{"formula": "cubic Ba₂TiFeO₆", "sg": "Fm3̄m", "xc": "PBEsol", "magnetic moment per formula unit [μB]": 2.01}